First-principles data

r2SCAN+rVV10 gives LiGeI3 (space group P3m1) a calculated least direct gap of 1.99 eV.
r2SCAN, averaged at 300 K predicts that Si17N21 (space group C2/m) has a mean hole mass of 0.87 mₑ.
HSE06 predicts that Na₂Se₄SiZn (space group C2, no. 5) has a calculated least direct gap of 3.39 eV.
PBEsol+D3 predicts that calcium zinc arsenide (Ca₂ZnAs₂) (space group I4/mmm, no. 139) (remark: without LO-TO splitting) has a highest zone-center phonon frequency of 330 cm⁻¹.